Calculated properties

Mg₂O(CN₂) [P4/mmm, #123] / r2SCAN+rVV10 / unit cell volume 76.08 Å³ / number of atoms in the cell 6
tungsten sulfide W₂S₃ [P2₁/m, #11] / DFT (PBEsol) / conventional cell volume (Z = 2) 159.6 Å³ / volume per atom 15.96 Å³
potassium manganese oxide K₃MnO₃ [P1̄, #2] / r2SCAN meta-GGA / unit cell volume 251.7 Å³ / number of formula units Z 2
Ca₃SbAs [Pmmn, #59] / r2SCAN+rVV10 / cell volume V (Z = 2) 296.1 Å³
ilmenite MgTiO₃ / rev-vdW-DF2 / volume of the unit cell (hexagonal axes, Z = 6) 310.2 Å³ / volume per atom 10.34 Å³
Cs4RbCuSb2 [R-3m] / PET-OMat-S (machine-learned potential) / unit cell volume (hexagonal axes) 1092 Å³ / number of formula units Z 3
potassium thallium tantalum oxide KTl₂TaO₄ [Cm, #8] / SevenNet-0 (machine-learned potential) / cell volume V (16 atoms) 355.6 Å³
calcium copper cadmium phosphide Ca₃Cu₂Cd₂P₄ [P3̄m1, #164] / r2SCAN meta-GGA / unit cell volume (Z = 1) 221.5 Å³
LiAu₃ intermetallic [I4/mmm, #139] / r2SCAN meta-GGA / conventional cell volume (Z = 2) 131.5 Å³
gallium indium nitride Ga₅InN₆ [P3̄m1, #164] / PET-OMAD-S (machine-learned potential) / cell volume (Z = 1) 119.3 Å³
alpha-Li₃BN₂ / DFT (PBE) / unit cell volume (Z = 2) 113.4 Å³
CoPd5Ge2Si [Pm] / DFT (PBE) / cell volume (Z = 1) 133.4 Å³
MnAl5 [P6322] / PET-OMat-S (machine-learned potential) / volume of the conventional unit cell (12 atoms) 173.0 Å³
KNi₂SbTe₂ [P6₃/mmc, #194] / r2SCAN meta-GGA / unit cell volume (12 atoms) 283.0 Å³
Nb₃Ag intermetallic [P4/mmm, #123] / r2SCAN+rVV10 / volume of the conventional unit cell (4 atoms) 70.96 Å³
CaCu5-type YFe₅ / r2SCAN meta-GGA / cell volume 89.64 Å³ / number of formula units Z 1
In₂Al₄N₃As₃ [P3m1, #156] / HSE06 hybrid DFT / cell volume 213.7 Å³ / number of formula units Z 1
Rb5Cd2Tl11 [Amm2] / r2SCAN meta-GGA / unit-cell volume 1323 Å³ / number of atoms in the cell 36 / volume per atom 36.76 Å³
La₂Pt intermetallic [Pnma, #62] / r2SCAN meta-GGA / volume of the unit cell (12 atoms) 346.7 Å³
copper nickel oxide CuNiO₂ [P4/mmm, #123] / r2SCAN+U / unit cell volume (4 atoms) 36.64 Å³
Ga₃P₄H₃ [R3m, #160] / r2SCAN meta-GGA / unit-cell volume (hexagonal axes) 507.9 Å³ / number of formula units Z 3
scheelite-type ScVO4 [I41/a] / DFT-LDA / volume of the unit cell 238.4 Å³ / number of atoms in the cell 24 / volume per atom 9.932 Å³
Zr2TiSe6 [P-31m] / HSE06+D3 / volume of the unit cell 222.4 Å³ / number of formula units Z 1
BaMgCd intermetallic [P6̄m2, #187] / HSE06 hybrid DFT / volume of the conventional unit cell (3 atoms) 107.4 Å³
zirconium zinc silicide Zr₃Zn₄Si₂ [P6̄2m, #189] / HSE06 hybrid DFT / cell volume 149.5 Å³ / number of atoms in the cell 9
zirconium oxide Zr₉O₁₀ [Pnma, #62] / r2SCAN meta-GGA / volume of the conventional unit cell (Z = 4) 954.6 Å³
tetragonal Mn₂Sb [P4/nmm, #129] / r2SCAN meta-GGA / cell volume V (6 atoms) 113.0 Å³ / volume per atom 18.84 Å³
SnGe₃Se₄ [Cmmm, #65] / DFT (PBE) / cell volume V 383.5 Å³ / number of formula units Z 2
NiAgAl₂ intermetallic [Fm3̄m, #225] / r2SCAN meta-GGA / unit cell volume (16 atoms) 221.1 Å³
iron antimonide FeSb₂ [Pnnm, #58] / r2SCAN meta-GGA / cell volume 126.3 Å³ / number of formula units Z 2 / volume per atom 21.05 Å³
MgCu3 [I4/mmm] / DFT (PBEsol) / unit cell volume 102.3 Å³ / number of atoms in the cell 8
zirconium titanium germanide Zr₂Ti₂Ge₃ [C2/m, #12] / PET-OMAD-S (machine-learned potential) / conventional cell volume (Z = 2) 276.0 Å³